Calculated properties

HSE06 gives Hf1 Pt2 in Cmcm a near-Fermi-level density of states (DOS, window half-width ≈ 0.2 eV) of 0.455 states/eV per atom.
GGA-PBEsol predicts that Mg5 Pd4 Pt1 in P4/mmm (+3.38% shear deformation between [100] and [001]) (remark: doubtful) has a near-Fermi-level density of states (DOS, window half-width ≈ 0.2 eV) of 0.250 states/eV per atom.
HSE06 predicts that Sn5 Sr1 in P6/mmm (remark: doubtful) has a near-Fermi-level density of states (DOS, window half-width ≈ 0.2 eV) of 0.368 states/eV per atom.
HSE06 gives Al2 La1 Sb1 in P4/mmm (cell parameters taken from LaSn2Sb) a near-Fermi-level density of states (DOS, window half-width ≈ 0.2 eV) of 0.492 states/eV per atom and an avg. Fermi velocity vF of 7.033 10⁵ m/s.